| Formula | Theory | Energy relative to the starting structure [eV] |
|---|---|---|
| Si: silicon with 1 As and 2 Ga added, and 1 Si removed, structure a495fa | PBEsol | -0.29 |